DFT results

According to HSE06, V7AlN2 [Fm-3m, No. 225] has a unit cell volume (40 atoms) of 469.7 Å³. At the HSE06 level, Ba4Zn2As3P [Cm, No. 8] shows a unit cell volume of 604.6 Å³ and a number of formula units Z of 2. At the WC level, Na3As [P6_3/mmc, No. 194] shows a unit cell volume (8 atoms) of 200.9 Å³. According to r²SCAN, hexagonal MoP has a unit cell volume (2 atoms) of 28.84 Å³. At the r²SCAN+rVV10 level, C14H14CdO8 [P-1, No. 2] shows a unit cell volume of 677.1 Å³, a number of formula units Z of 2 and a volume per atom of 9.150 Å³. According to LDA, Al3As2Sb [P3m1] has a unit cell volume of 145.8 Å³ and a number of atoms in the cell of 6. At the PBEsol level, LuGaF6 [R-3, No. 148] shows a unit cell volume (hexagonal axes, Z = 3) of 373.7 Å³. At the PET-MAD-S 1.6 (machine-learned potential) level, LaB6 [Pm-3m, No. 221] shows a unit cell volume (7 atoms) of 72.63 Å³. At the r²SCAN+SOC level, Au3Sn3Bi [R-3, No. 148] shows a unit cell volume (hexagonal axes, 42 atoms) of 1119 Å³. At the PET-OMat-S (machine-learned potential) level, MgSc6Sn [P-6m2, No. 187] shows a unit cell volume of 187.5 Å³, a number of atoms in the cell of 8 and a volume per atom of 23.44 Å³. According to PBE, Pr2FeGa8 [P4/mmm, No. 123] has a unit cell volume (Z = 1) of 216.9 Å³ and a volume per atom of 19.72 Å³. At the PBE level, ordered Zr0.5Hf0.5N [P4/mmm, No. 123] shows a unit cell volume of 47.24 Å³ and a number of atoms in the cell of 4. According to r²SCAN, NaLi2Ca3Mg3SbAs2Te3 [P4/nmm, No. 129] has a unit cell volume (30 atoms) of 792.0 Å³ and a volume per atom of 26.40 Å³. At the r²SCAN+U level, Cs4Mn2F11 [I4mm] shows a unit cell volume of 710.6 Å³ and a number of formula units Z of 2. At the LDA level, Cu2InAlSe4 [I-4, No. 82] shows a unit cell volume of 351.6 Å³ and a number of atoms in the cell of 16. At the BLYP level, Ca2MgGa3 [R-3m, No. 166] shows a unit cell volume (hexagonal axes, 18 atoms) of 421.4 Å³. At the r²SCAN level, Mo [Im-3m] shows a unit cell volume (2 atoms) of 31.39 Å³. At the optB88-vdW level, WSeTe [Pm, No. 6] shows a unit cell volume (Z = 4) of 295.8 Å³ and a volume per atom of 24.65 Å³. According to PBE+D3(BJ), CuPt-ordered Ga2PAs [R3m] has a unit cell volume (hexagonal axes) of 260.3 Å³ and a number of formula units Z of 3. At the HSE06 level, InBr [Cmcm, No. 63] shows a unit cell volume (8 atoms) of 270.4 Å³. At the r²SCAN level, Sr3Au6Zn3Al2Ga [F222, No. 22] shows a unit cell volume (60 atoms) of 1290 Å³ and a volume per atom of 21.50 Å³. At the LDA level, WMoO6 [P6/mmm, No. 191] shows a unit cell volume of 354.6 Å³ and a number of formula units Z of 3. At the r²SCAN-L level, CsNaCdS2 [I-4m2, No. 119] shows a unit cell volume of 277.8 Å³ and a number of formula units Z of 2. According to PBE+D3(BJ), PbHgSe2 [P-6m2, No. 187] has a unit cell volume (Z = 2) of 270.2 Å³.